Calculated properties

Compound; Symmetry; Case; Functional; Phonon frequency at 50% of cumulative κ_lat (grain size 100 nm) [cm-1]; Phonon frequency at 90% of cumulative κ_lat (grain size 100 nm) [cm-1]
SrAgAs; P63/mmc; at 300 K; DFT (r2SCAN); 58; 105
monoclinic Lu2GeO5; P2_1/c; for T = 600 K; DFT (r2SCAN); 54; 220
hexagonal Ce3CuGeS7; P6_3; for T = 300 K; DFT (r2SCAN); 42; 101
monoclinic Ca5Mn4O9; Cm; for T = 300 K; r2SCAN+U; 81; 305
tetragonal BiMgO2F; P4mm; for T = 600 K; r2SCAN+rVV10; 66; 433
monoclinic SbSe2; C2/m; for T = 300 K; r2SCAN+rVV10; 40; 107
orthorhombic LiNdP4N8; Pnma; for T = 300 K; DFT (r2SCAN); 90; 362
tetragonal InSn2Se4; I-42d; for T = 300 K; r2SCAN+rVV10; 28; 89
orthorhombic Ba3PtS2; Immm; for T = 600 K; r2SCAN+rVV10; 44; 99
hexagonal La3WO6Cl3; P6_3/m; for T = 600 K; DFT (r2SCAN); 61; 377
tetragonal ordered Cu3Ta0.5Nb0.5Te4; P-4m2; for T = 600 K; r2SCAN+rVV10; 38; 68
orthorhombic BaIn2Te2S2; Cccm; for T = 600 K; r2SCAN+rVV10; 35; 110
Mn3CrO8; P63mc; at 300 K; r2SCAN+U; 116; 255
orthorhombic RuTa2O7F; Cmmm; for T = 600 K; DFT (r2SCAN); 105; 376
orthorhombic BaB4S7; Pmn2_1; for T = 300 K; DFT (r2SCAN); 127; 320
beta-TeO2; Pbca; for T = 600 K; r2SCAN+rVV10; 50; 325